Simulation summary

1. V2Se3 (C2/m): r2SCAN+rVV10 density 5.69 g/cm³, cohesive energy 4.56 eV/atom, states at Fermi level 0.489 per eV per atom
2. Pr(SO4)Cl (P2_1/c): hybrid DFT (HSE06) (remark: 4f levels left out) theoretical band gap 6.3 eV
3. VP4O12 (P2_1): hybrid DFT (HSE06) sizes of the largest moments within atomic spheres (V) 0.80 μB
4. ScPd2Au2 (C2/m): DFT (r2SCAN) reflectance (450 nm) 47 %, reflectance (550 nm) 52 %, reflectance (633 nm) 48 %, reflectance (650 nm) 47 %
5. MgIn4Sn4 (I4/mmm): DFT (r2SCAN) states at the Fermi level per eV per atom of its element (In 5s) 0.14, states at the Fermi level per eV per atom of its element (In 5p) 0.26, states at the Fermi level per eV per atom of its element (Sn 5s) 0.085, states at the Fermi level per eV per atom of its element (Sn 5p) 0.45
6. Fr2Sr2BiSb (P4mm): r2SCAN+rVV10 volume 49 Å³ per atom
7. Ca2Bi2Se5 (P-3m1), Ca on the Bi site (CaBi), in the growth that favours it most: r2SCAN+rVV10 with HSE06 band edges formation energy with Fermi level at valence band top (charge 0) 0.80 eV, formation energy with Fermi level at valence band top (charge -1) 0.81 eV
8. Ac2NiCrO6 (C2/m): r2SCAN+U fit to orders magnon bandwidth by the fit to orders 113 meV, Curie-Weiss temperature by the fit to orders 197 K, mean-field Curie temperature by the fit to orders 198 K, spin-wave stiffness by the fit to orders 85 meV Å²
9. Ba2Tb2Co4O11 (P2): r2SCAN+U states at the Fermi level per eV per atom of its element (Ba 5d) 0.003, states at the Fermi level per eV per atom of its element (Tb 5d) 0.007, states at the Fermi level per eV per atom of its element (Co 3d) 0.15, states at the Fermi level per eV per atom of its element (O 2p) 0.075
10. LaPdAuIn2 (P4/nmm): DFT (r2SCAN) mean Bader basin volume (La) 24.3 Å³, mean Bader basin volume (Pd) 22.9 Å³, mean Bader basin volume (Au) 28.7 Å³, mean Bader basin volume (In) 21.0 Å³
11. cubic TiAl3, +1% uniaxial strain along [110], other dimensions held: DFT (r2SCAN) lowest optical phonon at the zone centre (negative if imaginary) 265.6 cm⁻¹
12. Ca2(AsO4)Cl (Pbcm), at 600 K: DFT (r2SCAN) median free path (heat carriers) 3.5 nm, median speed (heat carriers) 2.6 km/s, median lifetime (heat carriers) 1.4 ps
13. Na5YbTaP4 (Cc): DFT (r2SCAN) energy above hull 5 meV/atom, cohesive energy 3.42 eV/atom, density 3.77 g/cm³, formation energy with spin-orbit coupling -0.786 eV/atom
14. Hf2Rh3Pt3 (Pmmm): DFT (r2SCAN) elastic constant (C11) 381 GPa, elastic constant (C12) 184 GPa, elastic constant (C13) 182 GPa, elastic constant (C22) 382 GPa, elastic constant (C23) 182 GPa, elastic constant (C33) 378 GPa
15. TiVWCr (F-43m): DFT (r2SCAN) states at the Fermi level per eV per atom of its element (Ti 3d) 0.77, states at the Fermi level per eV per atom of its element (V 3d) 0.92, states at the Fermi level per eV per atom of its element (W 5d) 0.38, states at the Fermi level per eV per atom of its element (Cr 3d) 0.85
16. Y4Zr3O12 (P-1), substitutional Mg on the Y site (MgY), site 2i at 0.3 0.13 0.61: r2SCAN with HSE06 band edges (remark: further charges may be stable) unpaired electrons (charge +2) 1, unpaired electrons (charge 0) 1, unpaired electrons (charge -1) 0.00
17. IrTe5 (C2/m): r2SCAN+rVV10 plasma frequency 4.75 eV, rms Fermi velocity 7.40 ×10⁵ m/s, resistivity times mean free path 17.9 ×10⁻¹⁶ Ω m², lowest plasma frequency 4.53 eV, highest plasma frequency 4.92 eV, resistivity times mean free path along best axis 16.2 ×10⁻¹⁶ Ω m²
18. R-3m RbYS2(0001) on P63/mmc MoTe2(0001): r2SCAN+rVV10 work of separation 0.215 J/m², shortest distance across 3.66 Å, interface dipole -2.15 eV
19. K2AgNpCl8 (P2/m): hybrid DFT (HSE06) theoretical least direct gap 1.53 eV
20. CoP2 (P21/c), Se on P's site, site 4e at 0.34 0.63 0.13: hybrid DFT (HSE06) (remark: further charges may be stable) transition level above valence band (+1/0) 0.75 eV, transition level below conduction band (+1/0) 0.02 eV
21. NiIrGe2 (Pmc21): DFT (r2SCAN) density 11.36 g/cm³, energy above competing phases 27 meV/atom, cohesive energy 5.19 eV/atom, states at Fermi level 0.29 per eV per atom
22. ZrTiTe (Pnma): DFT (r2SCAN) plasma frequency 2.25 eV, rms Fermi velocity 3.04 ×10⁵ m/s, resistivity times mean free path 32.8 ×10⁻¹⁶ Ω m², lowest plasma frequency 2.04 eV, highest plasma frequency 2.43 eV, resistivity times mean free path along best axis 29.5 ×10⁻¹⁶ Ω m²
23. W2OsGa (P4/nmm): DFT (r2SCAN) volume 15 Å³ per atom
24. TlAc2AgS4 (Cmcm): r2SCAN+rVV10 mean Bader basin volume (Tl) 32.5 Å³, mean Bader basin volume (Ag) 20.8 Å³, mean Bader basin volume (Ac) 24.5 Å³, mean Bader basin volume (S) 31.8 Å³
25. Ca3RuO5 (Pmma): DFT (r2SCAN) formation energy -2.5 eV per atom
26. rutile TiO2, F–vacancy defect pair (FO–VO): DFT (r2SCAN) (remark: sensitive to the host's soft mode; F_O–v_O(+3) may not be converged) lowest energy found relative to the nearest pair (charge +3, 3.9 Å apart) 0.79 eV, lowest energy found relative to the nearest pair (charge +3, 3.96 Å apart) 0.98 eV, lowest energy found relative to the nearest pair (charge +3, 4.45 Å apart) 0.02 eV
27. Ag2Ta2(P2O7)3 (P6_3/m): DFT (r2SCAN) formation energy -2.3 eV per atom
28. Li2TeO3 (C2/c): GW (G0W0@r2SCAN) theoretical least direct gap 6.23 eV, quasiparticle weight at valence top 0.78, quasiparticle weight at conduction bottom 0.82, theoretical band gap with spin-orbit coupling 6.00 eV, theoretical least direct gap with spin-orbit coupling 6.22 eV
29. Im-3m tantalum(110)/C2/c SrGa4O7(001) stack: r2SCAN+rVV10 with HSE06 band edges (remark: this method failed a lab check: a barrier's change between two metals on one substrate) electron barrier 0.251 eV, hole barrier 4.12 eV
30. trirutile Bi2MgO6, Bi(4f7/2) photoemission peak: hybrid DFT (HSE06) binding energy from the valence band top 154.73 eV
31. Cs2PbCl6 (Fm-3m): diffusion Monte Carlo on cohesion (with LDA's fixed nodes) cohesive energy by diffusion Monte Carlo 3.04 eV per atom
32. ZrTi2Ni3Si3 (P3m1), on the lattice of ZrTi2Pt3Si3: DFT (r2SCAN) lowest optical phonon at the zone centre (negative if imaginary) 98.71 cm⁻¹